{"formula": "BaHfO8P2", "sg": "#164", "xc": "DFT-r2SCAN", "remark": "has imaginary modes", "largest imaginary phonon frequency [cm⁻¹]": -62, "upper limit of the phonon spectrum [cm⁻¹]": 1215, "ωLO,max at Γ [cm⁻¹]": 1212}
{"formula": "CuZnF4", "sg": "Cmmm", "xc": "DFT-r2SCAN", "remark": "has imaginary modes", "largest imaginary phonon frequency [cm⁻¹]": -154, "upper limit of the phonon spectrum [cm⁻¹]": 573, "ωLO,max at Γ [cm⁻¹]": 564}
{"formula": "EuF6Si", "sg": "#166", "xc": "DFT-r2SCAN", "remark": "has imaginary modes", "largest imaginary phonon frequency [cm⁻¹]": -18, "upper limit of the phonon spectrum [cm⁻¹]": 832, "ωLO,max at Γ [cm⁻¹]": 829}
{"formula": "CsSrF3", "sg": "Pm-3m", "xc": "DFT-r2SCAN", "remark": "has imaginary modes", "largest imaginary phonon frequency [cm⁻¹]": -57, "upper limit of the phonon spectrum [cm⁻¹]": 444, "ωLO,max at Γ [cm⁻¹]": 417}
{"formula": "BaCaTi2N4", "sg": "P4mm", "xc": "DFT-r2SCAN", "remark": "has imaginary modes", "largest imaginary phonon frequency [cm⁻¹]": -19, "upper limit of the phonon spectrum [cm⁻¹]": 862, "ωLO,max at Γ [cm⁻¹]": 862}
{"formula": "CaMgCrO4F", "sg": "C2/c", "xc": "r²SCAN+U", "remark": "has imaginary modes", "largest imaginary phonon frequency [cm⁻¹]": -18, "upper limit of the phonon spectrum [cm⁻¹]": 919, "ωLO,max at Γ [cm⁻¹]": 918}
{"formula": "Ba4Hf5O15Sr", "sg": "#166", "xc": "DFT-r2SCAN", "remark": "has imaginary modes", "largest imaginary phonon frequency [cm⁻¹]": -90, "upper limit of the phonon spectrum [cm⁻¹]": 829}
{"formula": "Mg2Mn3S8Sc", "sg": "#12", "xc": "DFT-r2SCAN", "remark": "has imaginary modes", "largest imaginary phonon frequency [cm⁻¹]": -75}
{"formula": "N2TiW", "sg": "#123", "xc": "DFT-r2SCAN", "remark": "has imaginary modes", "largest imaginary phonon frequency [cm⁻¹]": -320, "upper limit of the phonon spectrum [cm⁻¹]": 648}
{"formula": "Li6Nb2O7", "sg": "#2", "xc": "DFT-r2SCAN", "remark": "has imaginary modes", "largest imaginary phonon frequency [cm⁻¹]": -53, "upper limit of the phonon spectrum [cm⁻¹]": 815, "ωLO,max at Γ [cm⁻¹]": 814}
{"formula": "ordered Sr0.5Ca0.5S3", "sg": "#5", "xc": "DFT-r2SCAN", "remark": "has imaginary modes", "largest imaginary phonon frequency [cm⁻¹]": -31, "upper limit of the phonon spectrum [cm⁻¹]": 493, "ωLO,max at Γ [cm⁻¹]": 493}
{"formula": "BaV2O6", "sg": "C222", "xc": "DFT-r2SCAN", "remark": "has imaginary modes", "largest imaginary phonon frequency [cm⁻¹]": -26, "upper limit of the phonon spectrum [cm⁻¹]": 1031, "ωLO,max at Γ [cm⁻¹]": 1031}